DFT results

CrNbSe4S in P21/m | r²SCAN+rVV10 | C_v(50 K) 42.7 J/(mol K) | C_v(100 K) 100.8 J/(mol K) | C_v(200 K) 147.7 J/(mol K) | C_v(298 K) 161.7 J/(mol K) | C_v(600 K) 171.5 J/(mol K) | C_v(1000 K) 173.6 J/(mol K)
Mg2MnS6Ti2 in C2/m | DFT (r2SCAN) | formation energy relative to the convex hull 78 meV per atom | E_coh per atom 4.55 eV/atom | N(E_F) 0.26 per eV per atom | bare Sommerfeld coefficient 6.7 mJ/(mol K²) | D_calc 3.26 g/cm^3
Mg3MoPd12 in P4/mmm | DFT (r2SCAN) | formation energy relative to the convex hull 13 meV per atom | E_coh per atom 4.12 eV/atom | N(E_F) 0.74 per eV per atom | bare Sommerfeld coefficient 27.7 mJ/(mol K²) | D_calc 9.94 g/cm^3
Fe2Co3Ge in P-3m1 | DFT (r2SCAN) | C_v(50 K) 18.0 J/(mol K) | C_v(100 K) 71.4 J/(mol K) | C_v(200 K) 121.2 J/(mol K) | C_v(298 K) 136.2 J/(mol K) | C_v(600 K) 145.8 J/(mol K) | C_v(1000 K) 148.2 J/(mol K)
B2HfMo in Amm2 | PBEsol+DMFT | γ 1.300 mJ/(mol K²)
NbPtS3Se in P3m1 | PBEsol+DMFT | γ 6.702 mJ/(mol K²)
β-gallium(III) oxide (Ga2O3) | PBEsol, quasi-harmonic to first order, at constant pressure, with the electrons' part, if any | PBEsol specific heat at constant pressure at 300 K 94.0 J/(mol K); vs lab value: heat capacity 91.8 J/(mol K) (298 K)
ZrGaAl in P-6m2 | DFT (r2SCAN) | formation energy relative to the convex hull 104 meV per atom | E_coh per atom 4.58 eV/atom | N(E_F) 0.21 per eV per atom | bare Sommerfeld coefficient 1.50 mJ/(mol K²) | D_calc 5.81 g/cm^3
Al3Ni4Zr in R-3m | DFT (r2SCAN) | formation energy relative to the convex hull 65 meV per atom | E_coh per atom 4.98 eV/atom | N(E_F) 0.57 per eV per atom | bare Sommerfeld coefficient 10.72 mJ/(mol K²) | D_calc 6.41 g/cm^3
C3Cs2O9Sr2 in I213 | DFT (r2SCAN) | vib. entropy (50 K) 62 J/(mol K) | vib. entropy (100 K) 163 J/(mol K) | vib. entropy (200 K) 310 J/(mol K) | vib. entropy (298 K) 411 J/(mol K) | vib. entropy (600 K) 626 J/(mol K) | vib. entropy (1000 K) 808 J/(mol K)
Ca2Ni2Al in Immm | DFT (r2SCAN) | formation energy relative to the convex hull 40 meV per atom | E_coh per atom 3.69 eV/atom | N(E_F) 0.45 per eV per atom | bare Sommerfeld coefficient 5.30 mJ/(mol K²) | D_calc 3.79 g/cm^3
D022 NbPd3 in I4/mmm, +3% biaxial strain in the (110) plane | PBEsol+DMFT | γ 5.592 mJ/(mol K²)
Sc2HfPd3Ge3 in Amm2 | DFT (r2SCAN) | formation energy relative to the convex hull 11 meV per atom | E_coh per atom 5.19 eV/atom | N(E_F) 0.58 per eV per atom | bare Sommerfeld coefficient 12.33 mJ/(mol K²) | D_calc 8.73 g/cm^3 | spin-orbit-corrected formation energy per atom -0.923 eV/atom
Pd5Cu4 in I4/mmm | PBEsol+DMFT | γ 10.287 mJ/(mol K²)
Lu2O5Zr in Cmcm | DFT (r2SCAN) | C_v(50 K) 27.2 J/(mol K) | C_v(100 K) 69.6 J/(mol K) | C_v(200 K) 128.0 J/(mol K) | C_v(298 K) 157.6 J/(mol K) | C_v(600 K) 186.4 J/(mol K) | C_v(1000 K) 194.4 J/(mol K)
PtCoRh4Al6 in Amm2 | PBEsol+DMFT | γ 10.86 mJ/(mol K²)